{"compound": "rhombohedral AsLiSe2", "space_group": "R-3m, No. 166", "method": "DFT-PBEsol", "unit cell volume (hexagonal axes, Z = 3) [Å³]": 238.8}
{"compound": "Cu3Au-type Cu3Pd", "method": "DFT-PBE", "unit cell volume (Z = 1) [Å³]": 51.52}
{"compound": "orthorhombic lithium peroxide (Li2O2)", "space_group": "Cmce, No. 64", "method": "DFT-r2SCAN", "unit cell volume [Å³]": 136.6, "number of atoms in the cell": 16}
{"compound": "cubic indium monoselenide (InSe)", "space_group": "F-43m, No. 216", "method": "PBE+D3(BJ)", "unit cell volume [Å³]": 275.1, "number of atoms in the cell": 8}
{"compound": "Hf6ZrInN8", "space_group": "Fm-3m", "method": "PET-OMAD-S (machine-learned potential)", "unit cell volume [Å³]": 741.6, "number of atoms in the cell": 64}
{"compound": "cubic Cu6Ni2O7", "space_group": "Fm-3m, No. 225", "method": "DFT-r2SCAN", "unit cell volume [Å³]": 577.8, "number of formula units Z": 4}
{"compound": "orthorhombic Cu7Ni2", "space_group": "Immm, No. 71", "method": "DFT-PBEsol", "unit cell volume (18 atoms) [Å³]": 199.1}
{"compound": "tetragonal CdLaOP", "space_group": "P4/nmm, No. 129", "method": "DFT-r2SCAN", "unit cell volume (Z = 2) [Å³]": 159.6, "volume per atom [Å³]": 19.95}
{"compound": "orthorhombic Ag4Al5CuSr2", "space_group": "Amm2, No. 38", "method": "DFT-r2SCAN", "unit cell volume (Z = 2) [Å³]": 492.5}
{"compound": "TiZrO4", "space_group": "P-4m2", "method": "DFT-PBE", "unit cell volume (6 atoms) [Å³]": 65.19}
{"compound": "Ba3Mn2WO9", "space_group": "P63/mmc", "method": "PBE+U", "unit cell volume (30 atoms) [Å³]": 421.8, "volume per atom [Å³]": 14.06}
{"compound": "orthorhombic BaLi2Pd", "space_group": "Cmcm, No. 63", "method": "DFT-PBEsol", "unit cell volume [Å³]": 389.4, "number of atoms in the cell": 16, "volume per atom [Å³]": 24.34}